First-principles data

Crystal  Symmetry  Functional  Result
RhZn3  Pm-3m  DFT-r2SCAN  nearest neighbours (Rh–Zn) 2.67 Å
Hf3NiGa2Al3  P-62m  DFT-r2SCAN  nearest neighbours (Ni–Al) 2.51 Å; nearest neighbours (Ga–Al) 2.58 Å; nearest neighbours (Hf–Ni) 2.66 Å
CsNd₂CuS₄  Cmcm  r²SCAN+rVV10  nearest neighbours (Cu–S) 2.34 Å; nearest neighbours (Nd–S) 2.77 Å; nearest neighbours (Cs–S) 3.37 Å
SnBi  Fmmm  r²SCAN+rVV10  nearest neighbours (Sn–Sn) 3.01 Å; nearest neighbours (Sn–Bi) 3.12 Å
Ca6ZnGa3  P21/m  DFT-r2SCAN  nearest neighbours (Ca–Zn) 3.00 Å; nearest neighbours (Ca–Ga) 3.02 Å; nearest neighbours (Ga–Ga) 3.11 Å
Ba₂SrBi₂  Ibam  r²SCAN+rVV10  nearest neighbours (Sr–Bi) 3.32 Å; nearest neighbours (Ba–Bi) 3.49 Å
Ti4CoGa3  P4/mmm  DFT-r2SCAN  nearest neighbours (Ti–Co) 2.56 Å; nearest neighbours (Ti–Ga) 2.78 Å
Tl3Ca2Cl7  Cmmm  r²SCAN+rVV10  nearest neighbours (Ca–Cl) 2.59 Å; nearest neighbours (Tl–Cl) 3.46 Å
WAlGe  F222  DFT-r2SCAN  nearest neighbours (Al–Ge) 2.59 Å; nearest neighbours (W–Al) 2.62 Å; nearest neighbours (W–Ge) 2.63 Å
Hf₂ZrB₆  P6/mmm  DFT-r2SCAN  nearest neighbours (B–B) 1.82 Å; nearest neighbours (Hf–B) 2.51 Å; nearest neighbours (Zr–B) 2.55 Å
CaFe₂(PO₄)₂  C2/c  r²SCAN+U  nearest neighbours (P–O) 1.52 Å; nearest neighbours (Fe–O) 1.99 Å; nearest neighbours (Ca–O) 2.28 Å
Y11Ir4In9  Cmmm  DFT-r2SCAN  nearest neighbours (Y–Ir) 2.77 Å; nearest neighbours (Ir–In) 2.98 Å; nearest neighbours (Y–In) 3.17 Å
TiTa₆W₅  Immm  DFT-r2SCAN  nearest neighbours (Ta–W) 2.78 Å; nearest neighbours (Ti–Ta) 2.81 Å
Ti₅Mo₄Pd  P4/mmm  DFT-r2SCAN  nearest neighbours (Ti–Mo) 2.68 Å; nearest neighbours (Ti–Pd) 2.77 Å
Ba2AuS  Pmmn  r²SCAN+rVV10  nearest neighbours (Ba–S) 3.15 Å; nearest neighbours (Ba–Au) 3.26 Å
MnCr2Se4  C2/m  DFT-r2SCAN  nearest neighbours (Cr–Se) 2.51 Å; nearest neighbours (Mn–Se) 2.65 Å